Calculated properties

formula & space group & method & result \\
\hline
K$_{2}$S$_{2}$ & P$\bar{6}$2m, hexagonal & r2SCAN+rVV10 & rms displacement at 298 K (K, c) 0.153 Å; rms displacement at 298 K (K, perpendicular to c) 0.143 Å; rms displacement at 298 K (S, c) 0.133 Å; rms displacement at 298 K (S, perpendicular to c) 0.146 Å \\
CrBe$_{12}$ & I4/mmm, tetragonal & r2SCAN meta-GGA & rms displacement at 298 K (Cr, c) 0.057 Å; rms displacement at 298 K (Cr, perpendicular to c) 0.061 Å; rms displacement at 298 K (Be, c) 0.077 Å; rms displacement at 298 K (Be, perpendicular to c) 0.074 Å \\
GaSe & P-6m2 & r2SCAN+rVV10 & rms displacement at 298 K (Ga, c) 0.116 Å; rms displacement at 298 K (Ga, perpendicular to c) 0.102 Å; rms displacement at 298 K (Se, c) 0.117 Å; rms displacement at 298 K (Se, perpendicular to c) 0.096 Å \\
Cs$_{4}$FeO$_{3}$ & P$\bar{1}$, triclinic & r2SCAN+U+rVV10 & rms displacement at 298 K (Cs, a) 0.150 Å; rms displacement at 298 K (Cs, b) 0.145 Å; rms displacement at 298 K (Cs, c) 0.153 Å; rms displacement at 298 K (Fe, a) 0.118 Å; rms displacement at 298 K (Fe, b) 0.122 Å; rms displacement at 298 K (Fe, c) 0.117 Å \\
monoclinic CoGe & C2/m, monoclinic & r2SCAN meta-GGA & rms displacement at 298 K (Co, a) 0.069 Å; rms displacement at 298 K (Co, b) 0.071 Å; rms displacement at 298 K (Co, c) 0.066 Å; rms displacement at 298 K (Ge, a) 0.077 Å; rms displacement at 298 K (Ge, b) 0.073 Å; rms displacement at 298 K (Ge, c) 0.073 Å \\
C$_{6}$H$_{6}$Li$_{2}$O$_{6}$ & C2/m, monoclinic & r2SCAN+rVV10 & rms displacement at 298 K (Li, a) 0.119 Å; rms displacement at 298 K (Li, b) 0.161 Å; rms displacement at 298 K (Li, c) 0.114 Å; rms displacement at 298 K (H, a) 0.172 Å; rms displacement at 298 K (H, b) 0.208 Å; rms displacement at 298 K (H, c) 0.198 Å \\
K$_{2}$S$_{2}$O$_{5}$ & P2$_{1}$/m, monoclinic & r2SCAN meta-GGA & rms displacement at 298 K (O, a) 0.167 Å; rms displacement at 298 K (O, b) 0.183 Å; rms displacement at 298 K (O, c) 0.193 Å \\
Sr(SCN)$_{2}$ & C2/c, monoclinic & r2SCAN meta-GGA & rms displacement at 298 K (Sr, a) 0.127 Å; rms displacement at 298 K (Sr, b) 0.111 Å; rms displacement at 298 K (Sr, c) 0.114 Å; rms displacement at 298 K (C, a) 0.135 Å; rms displacement at 298 K (C, b) 0.119 Å; rms displacement at 298 K (C, c) 0.128 Å \\
ZnCrTeO$_{6}$ & P$\bar{3}$1c, trigonal & r2SCAN meta-GGA & rms displacement at 298 K (O, c) 0.077 Å; rms displacement at 298 K (O, perpendicular to c) 0.074 Å \\
AgFe(CO$_{3}$)$_{2}$ & R$\bar{3}$, rhombohedral & r2SCAN+U & rms displacement at 298 K (O, c) 0.119 Å; rms displacement at 298 K (O, perpendicular to c) 0.087 Å \\
ZnIrTeO$_{6}$ & P$\bar{3}$1c, trigonal & r2SCAN meta-GGA & rms displacement at 298 K (O, c) 0.080 Å; rms displacement at 298 K (O, perpendicular to c) 0.074 Å \\
Cu2GaAlS4 & I-4 & r2SCAN meta-GGA & rms displacement at 298 K (Cu, c) 0.118 Å; rms displacement at 298 K (Cu, perpendicular to c) 0.118 Å; rms displacement at 298 K (Ga, c) 0.088 Å; rms displacement at 298 K (Ga, perpendicular to c) 0.090 Å; rms displacement at 298 K (Al, c) 0.086 Å; rms displacement at 298 K (Al, perpendicular to c) 0.089 Å \\
K$_{2}$Fe(SO$_{4}$)F$_{3}$ & Pbcn, orthorhombic & r2SCAN+U & rms displacement at 298 K (F, a) 0.130 Å; rms displacement at 298 K (F, b) 0.141 Å; rms displacement at 298 K (F, c) 0.131 Å \\
TbMoB$_{4}$ & Pbam, orthorhombic & r2SCAN meta-GGA & rms displacement at 298 K (Tb, a) 0.052 Å; rms displacement at 298 K (Tb, b) 0.052 Å; rms displacement at 298 K (Tb, c) 0.050 Å; rms displacement at 298 K (Mo, a) 0.043 Å; rms displacement at 298 K (Mo, b) 0.043 Å; rms displacement at 298 K (Mo, c) 0.044 Å \\
TiCl$_{3}$ & C2/c, monoclinic & r2SCAN+U+rVV10 & rms displacement at 298 K (Ti, a) 0.116 Å; rms displacement at 298 K (Ti, b) 0.112 Å; rms displacement at 298 K (Ti, c) 0.137 Å; rms displacement at 298 K (Cl, a) 0.138 Å; rms displacement at 298 K (Cl, b) 0.135 Å; rms displacement at 298 K (Cl, c) 0.145 Å \\
K$_{3}$InP$_{2}$ & Ibam, orthorhombic & r2SCAN+rVV10 & rms displacement at 298 K (P, a) 0.128 Å; rms displacement at 298 K (P, b) 0.134 Å; rms displacement at 298 K (P, c) 0.123 Å \\
NASICON-type TlTi$_{2}$(PO$_{4}$)$_{3}$ & - & r2SCAN meta-GGA & rms displacement at 298 K (O, c) 0.098 Å; rms displacement at 298 K (O, perpendicular to c) 0.107 Å \\
LiGaBr$_{4}$ & P2$_{1}$/c, monoclinic & r2SCAN+rVV10 & rms displacement at 298 K (Br, a) 0.156 Å; rms displacement at 298 K (Br, b) 0.174 Å; rms displacement at 298 K (Br, c) 0.166 Å \\
Pb$_{2}$TeO$_{5}$ & C2/c, monoclinic & r2SCAN meta-GGA & rms displacement at 298 K (Pb, a) 0.103 Å; rms displacement at 298 K (Pb, b) 0.103 Å; rms displacement at 298 K (Pb, c) 0.089 Å; rms displacement at 298 K (Te, a) 0.078 Å; rms displacement at 298 K (Te, b) 0.073 Å; rms displacement at 298 K (Te, c) 0.067 Å \\
LiMoO2(PO4) & P21/c & r2SCAN meta-GGA & rms displacement at 298 K (P, a) 0.063 Å; rms displacement at 298 K (P, b) 0.080 Å; rms displacement at 298 K (P, c) 0.073 Å; rms displacement at 298 K (O, a) 0.102 Å; rms displacement at 298 K (O, b) 0.100 Å; rms displacement at 298 K (O, c) 0.099 Å \\
K$_{4}$P$_{2}$O$_{6}$·4H$_{2}$O & Cc, monoclinic & r2SCAN meta-GGA & rms displacement at 298 K (K, a) 0.156 Å; rms displacement at 298 K (K, b) 0.144 Å; rms displacement at 298 K (K, c) 0.155 Å; rms displacement at 298 K (H, a) 0.183 Å; rms displacement at 298 K (H, b) 0.185 Å; rms displacement at 298 K (H, c) 0.185 Å \\
Y6N5 & C2/m & r2SCAN meta-GGA & rms displacement at 298 K (Y, a) 0.061 Å; rms displacement at 298 K (Y, b) 0.060 Å; rms displacement at 298 K (Y, c) 0.060 Å; rms displacement at 298 K (N, a) 0.072 Å; rms displacement at 298 K (N, b) 0.072 Å; rms displacement at 298 K (N, c) 0.072 Å \\
Ag$_{2}$In$_{2}$SeS$_{3}$ & C2, monoclinic & r2SCAN+rVV10 & rms displacement at 298 K (Se, a) 0.167 Å; rms displacement at 298 K (Se, b) 0.130 Å; rms displacement at 298 K (Se, c) 0.145 Å; rms displacement at 298 K (S, a) 0.140 Å; rms displacement at 298 K (S, b) 0.138 Å; rms displacement at 298 K (S, c) 0.136 Å \\
Zn(AsF$_{6}$)F & Imma, orthorhombic & r2SCAN meta-GGA & rms displacement at 298 K (Zn, a) 0.087 Å; rms displacement at 298 K (Zn, b) 0.122 Å; rms displacement at 298 K (Zn, c) 0.145 Å; rms displacement at 298 K (As, a) 0.114 Å; rms displacement at 298 K (As, b) 0.123 Å; rms displacement at 298 K (As, c) 0.144 Å \\
Fe2WO6 & Pbcn & r2SCAN+U & rms displacement at 298 K (Fe, a) 0.070 Å; rms displacement at 298 K (Fe, b) 0.070 Å; rms displacement at 298 K (Fe, c) 0.064 Å; rms displacement at 298 K (W, a) 0.058 Å; rms displacement at 298 K (W, b) 0.058 Å; rms displacement at 298 K (W, c) 0.054 Å \\
Bi2ScInO6 & R3 & r2SCAN meta-GGA & rms displacement at 298 K (Bi, c) 0.083 Å; rms displacement at 298 K (Bi, perpendicular to c) 0.089 Å; rms displacement at 298 K (Sc, c) 0.080 Å; rms displacement at 298 K (Sc, perpendicular to c) 0.074 Å; rms displacement at 298 K (In, c) 0.079 Å; rms displacement at 298 K (In, perpendicular to c) 0.072 Å \\
Ba$_{4}$HfRu$_{3}$O$_{12}$ & R$\bar{3}$m, rhombohedral & r2SCAN meta-GGA & rms displacement at 298 K (O, c) 0.089 Å; rms displacement at 298 K (O, perpendicular to c) 0.090 Å \\
Na2CaV4O12 & P4/nbm & r2SCAN meta-GGA & rms displacement at 298 K (Na, c) 0.125 Å; rms displacement at 298 K (Na, perpendicular to c) 0.132 Å; rms displacement at 298 K (Ca, c) 0.095 Å; rms displacement at 298 K (Ca, perpendicular to c) 0.089 Å; rms displacement at 298 K (V, c) 0.088 Å; rms displacement at 298 K (V, perpendicular to c) 0.083 Å \\
double perovskite Nd$_{2}$MgIrO$_{6}$ & - & r2SCAN meta-GGA & rms displacement at 298 K (Nd, a) 0.075 Å; rms displacement at 298 K (Nd, b) 0.069 Å; rms displacement at 298 K (Nd, c) 0.072 Å; rms displacement at 298 K (Mg, a) 0.072 Å; rms displacement at 298 K (Mg, b) 0.070 Å; rms displacement at 298 K (Mg, c) 0.070 Å \\
MnGaAlO4 & Cmcm & r2SCAN+U & rms displacement at 298 K (Al, a) 0.075 Å; rms displacement at 298 K (Al, b) 0.065 Å; rms displacement at 298 K (Al, c) 0.072 Å; rms displacement at 298 K (O, a) 0.087 Å; rms displacement at 298 K (O, b) 0.073 Å; rms displacement at 298 K (O, c) 0.080 Å \\
SrCaZnSbAs & Cmc21 & r2SCAN+rVV10 & rms displacement at 298 K (As, a) 0.083 Å; rms displacement at 298 K (As, b) 0.093 Å; rms displacement at 298 K (As, c) 0.087 Å \\
In$_{2}$AlN$_{3}$ & Cmc2$_{1}$, orthorhombic & r2SCAN meta-GGA & rms displacement at 298 K (In, a) 0.065 Å; rms displacement at 298 K (In, b) 0.066 Å; rms displacement at 298 K (In, c) 0.070 Å; rms displacement at 298 K (Al, a) 0.061 Å; rms displacement at 298 K (Al, b) 0.061 Å; rms displacement at 298 K (Al, c) 0.063 Å \\